With r2SCAN, we obtain for RhAcBa₂O₆ (C2/m) a Curie temp. of 149 K, a molecular-field ordering temperature of 186 K, a Weiss constant θ of 186 K and a magnon bandwidth of 66 meV.

Calculations on Ta2VPd8 (C2/m) with r2SCAN yield a N(E_F) including spin-orbit coupling of 0.62 per eV per atom.

Calculations on TaCu₂AgS₄ (P-42m) with r2SCAN+SOC yield an a-axis electrical conductivity per relaxation time σ/τ of the undoped material at 900 K of 3.7e-05 ×10¹⁸ per Ω m s and a ratio of c-axis electrical conductivity to relaxation time at 900 K without doping of 4.1e-05 ×10¹⁸ per Ω m s.

With r2SCAN, we obtain for GaNb₃CN (P-3m1) a mean Nb Bader volume of 12.9 Å³, a mean Ga Bader volume of 18.9 Å³, a mean C Bader volume of 11.2 Å³ and a mean N Bader volume of 10.2 Å³.

Calculations on Co3Pt (Pm-3m) with AM05 yield a minimum optical phonon frequency ω_min at the Γ point (imaginary modes negative) of 124.1 cm^-1.

With r2SCAN, we obtain for Ga₃FeSr₂ (P6₃/mmc) a CIELAB lightness of 78, a CIELAB red-green coordinate a* of 2, a color parameter b* of 9 and a CIELAB chroma of 9.

Calculations on NaS (C2/m) with LC-ωPBE yield a calculated direct gap E_g,dir of 7.963 eV.

Calculations on bcc Sr (+1.5% (111) biaxial strain, out-of-plane dimension fixed) with WC yield a density of states N(E) averaged over approximately E_F ± 0.2 eV of 1.521 states/eV per atom and an average v_F of 2.556 10⁵ m/s.

Calculations on Au₄Cu₃V (Pmma) with r2SCAN yield a calculated electronic band gap E_g with SOC included of 0.00 eV.

With r2SCAN, we obtain for Ba₃As₂O₈ (R-3m) (300 K) a frequency below which phonons contribute 50% of κ_L of 53 cm^-1 and a frequency below which phonons contribute 90% of κ_L of 205 cm^-1.

Calculations on ordered Zr₀.₅Ti₀.₅Fe₂ (F-43m) (double counting: fixed, bands: pbesol, kelvin: 600) with PBEsol+DMFT at 600 K with a fixed double counting yield a percentage of magnetic-ion-derived states at the poorer edge of the DMFT gap E_g, reported as 0 if E_g is zero or set by a wide band of 0.00 %.

With r2SCAN+rVV10 shifted to the HSE06 gap, we obtain for Rb2CeScS4 (P2/m) a calculated absorption edge offset above E_g of 0.08 eV, a direct optical absorption onset E_onset at 10 μm⁻¹ of 5.16 eV, an α at 589 nm (direct transitions only) of 0.00 per μm and an ideal solar cell efficiency η (thickness L = 0.5 μm, direct absorption) of 9.4 %.